Calculated properties

InGaAl4P6 (space group P3m1) by DFT-PBEsol -> lowest optical phonon at the zone centre (negative if imaginary) 45.24 cm⁻¹, mean electronic relative permittivity 9.079, long-wavelength refractive index (mean over directions) 3.013
Ru(0001)/CuAlO2(01−12) by r2SCAN+rVV10 with HSE06 band edges -> electron barrier 1.73 eV
a-Nb2O5 on top of Ge by dielectric-dependent PBE0 (remark: a learned potential made the glass; this method failed its lab check) -> calculated insulator gap 5.268 eV
Ti6CON (space group P42nm) by DFT (r2SCAN) -> reflectance (450 nm) 48 %, reflectance (550 nm) 50 %, reflectance (633 nm) 50 %, reflectance (650 nm) 50 %
Fe7Co (space group R-3m) by DFT-PBEsol -> current weighted mean free path at 300 K 10 nm, currents spin polarisation towards the majority 7 %
LiNaAl2S4 (space group I-4) by evGW@r2SCAN -> calculated band gap 6.29 eV
Ge(BF4)2 (space group C2) by r2SCAN+rVV10 -> vibrational free energy (50 K) 80 meV/atom, vibrational free energy (100 K) 77 meV/atom, vibrational free energy (200 K) 65 meV/atom, vibrational free energy (298 K) 46 meV/atom, vibrational free energy (600 K) -46 meV/atom, vibrational free energy (1000 K) -221 meV/atom
RbV5S8 (space group Cm), at 300 K by DFT (r2SCAN) -> frequency below which heat is carried in 100 nm grains (50%) 79 cm-1, frequency below which heat is carried in 100 nm grains (90%) 171 cm-1
Ba2Ag3In6 (space group P-62m) by DFT (r2SCAN) -> field gradient Vzz (Ba) -0.77 ×10²¹ V/m², field gradient's asymmetry (Ba) 0.00, quadrupole coupling size (Ba) 4.39 MHz, highest NQR line (Ba) 2.19 MHz, field gradient Vzz (Ag) -2.51 ×10²¹ V/m², field gradient's asymmetry (Ag) 0.47
Gd6CoCl10 (space group P-1) by r2SCAN+rVV10 -> shear modulus 12.8 GPa, Young's modulus 32.5 GPa, Poisson ratio 0.26, density 4.81 g/cm³, hydrostatic bulk modulus 21.2 GPa, universal anisotropy index 2.9
CuHg2AlS4 (space group I-4) by hybrid DFT (HSE06) -> calculated band gap 1.34 eV
RbLiMg(BH4)4 (space group Aea2) by DFT (r2SCAN) -> electron density of states mass 1.3 m_e, effective density of conduction states at 300 K 3.7e+19 per cm³, distance to the next conduction band 0.32 eV, hole mass 5.9 m_e, hole density of states mass 5.2 m_e, effective density of valence states at 300 K 3e+20 per cm³